Calculated properties

Formula; Space group; Case; Method; Remark; Result
bixbyite In2O3; Ia-3; Ge on In's site next to interstitial F; HSE06; "Ge_In–F_i can rearrange into a lower defect; F_i(+1) can rearrange into a lower defect; F_i can rearrange into a lower defect"; complex binding energy (Fermi level at the host's own trapped hole's level, energy released on pairing) 0.20 eV
Au3Ag2; I4/mmm; -; PBEsol; -; formation energy per atom -0.05 eV/atom
NiIrGe2; Pmn21; -; r2SCAN; -; "Ni 3d PDOS at E_F (states/eV/Ni atom) 0.14; Ir 5d PDOS at E_F (states/eV/Ir atom) 0.19; Ge 4s PDOS at E_F (states/eV/Ge atom) 0.021; Ge 4p PDOS at E_F (states/eV/Ge atom) 0.11"
cubic Au(110)/rhombohedral CdCN2(01-12); -; -; r2SCAN+rVV10 with HSE06 band edges; this method failed a lab check: a barrier's change between two metals on one substrate; "n-type SBH 2.10 eV; p-type SBH 1.49 eV"
CrSbS2; R-3m; -; r2SCAN; -; formation energy per atom -0.68 eV/atom
BaAgSb; P63/mmc; interstitial H atom, in the growth environment that most promotes this defect; r2SCAN+rVV10 with HSE06 band edges; -; "defect formation energy of the +1 charge state for E_F at the valence band edge 1.62 eV; defect formation energy of the 0 charge state for E_F at the valence band edge 0.99 eV; defect formation energy of the -1 charge state for E_F at the valence band edge 0.99 eV"
WRu2Ni; P4/mmm; -; r2SCAN; -; wavenumber of the lowest-lying optical phonon at the Brillouin zone centre (negative if imaginary) 113.5 cm^-1
Sr2LaGaSe5; Cmc21; -; r2SCAN+rVV10 shifted to the HSE06 gap; -; "calculated E_onset − E_g 0.14 eV; direct absorption onset at α = 10 μm⁻¹ 3.60 eV; optical absorption coefficient for vertical transitions at a wavelength of 589 nm 1.2 per μm; ideal solar conversion efficiency of a 0.5 micron thick PV cell without phonon-assisted absorption 19.7 %"
RhPdBi; P4/nmm; -; r2SCAN; elastically unstable; "elastic constant C11 165 GPa; elastic constant C12 96.0 GPa; elastic constant C13 102 GPa; elastic constant C33 212 GPa; elastic constant C44 -19.1 GPa; elastic constant C66 57.1 GPa"
Ba2MgCu3Sn4; P-4m2; -; r2SCAN; -; density of states at the Fermi level 0.43 per eV per atom
Nb5Pd4As4; I4/m; -; r2SCAN; -; "first-neighbor distance r(Pd–As) 2.45 Å; first-neighbor distance r(Nb–As) 2.65 Å"
LaNbGe; P4/nmm; -; r2SCAN; -; "average partial charge on lanthanum by Bader partitioning 1.14 e; average partial charge on niobium by Bader partitioning 0.49 e; average partial charge on germanium by Bader partitioning -1.62 e"
Ni4Au5; I4/mmm; -; SevenNet-0 (machine-learned potential); doubtful: it relaxed to a cell whose proportions differ from the given one's by over 8%; formation energy per atom 0.11 eV/atom
IrPTe; Pca21; -; r2SCAN shifted to the HSE06 gap; -; "long-wavelength index of refraction 3.86; high-frequency dielectric constant 14.9; refractive index n (λ = 589 nm) 4.68; zero-frequency electronic birefringence Δn(0) 0.152; Δn at 589 nm 0.567; direct absorption onset at α = 1 μm⁻¹ 2.12 eV"
RbKFe2S4; C2; -; r2SCAN+rVV10; -; "modulus of rigidity 11.3 GPa; modulus of elasticity 29.1 GPa; Poisson's ratio ν 0.29; mass density 3.01 g/cm³; bulk modulus under hydrostatic loading 21.7 GPa; elastic anisotropy index Aᵁ 3.2"
β-NaBH4; P42/nmc; Mg-for-Na substitution, in equilibrium with the host's decomposition products; r2SCAN with HSE06 band edges; further charges may be stable; midgap formation energy 0.72 eV
TaMo6; C2/m; -; r2SCAN; -; "average partial charge on tantalum by Bader partitioning 0.61 e; average partial charge on molybdenum by Bader partitioning -0.10 e"
CaAg2GeS4; I222; -; r2SCAN; signs depend on the cell's orientation; "EO coefficient r63 2.97 pm/V; EO coefficient r41 2.56 pm/V; EO coefficient r52 1.59 pm/V"
MgAl2O4; Cmcm; N on O's site, site 4a at 0 0 0; r2SCAN with HSE06 band edges; further charges may be stable; full width at half maximum of the emission band at 300 K for electron capture at charge 0 0.89 eV
NbPd15Sn4; P4/mmm; -; r2SCAN; -; "optical dielectric constant (real part, 633 nm) -6.8; imaginary permittivity ε″ at 633 nm 35"
CeCm5N6; C2/m; -; r2SCAN; -; "Cm 5f electron count per atom (filled states) 7.1; occupied Cm 5f band center relative to the Fermi level -2.87 eV; per-atom electron population of the occupied N(2p) states 4.0; E_F-referenced center of mass of the occupied N 2p partial DOS -2.99 eV"
BaMgF4; Cmc21; neutral vacant F site, under F-rich growth conditions, 4a site at x = 0, y = 0.33, z = 0.77; r2SCAN; -; "formation energy before geometry optimization 6.93 eV; change in total magnetic moment 1 μB"
Rb2NaCrOF5; Fmm2; -; r2SCAN+U; -; calculated smallest direct gap 0.85 eV
hexagonal Nb4AlC3(0001) deposited on cubic GeTe(111); -; -; r2SCAN+rVV10; this method failed a lab check: work of separation; work of interfacial separation 2.53 J/m2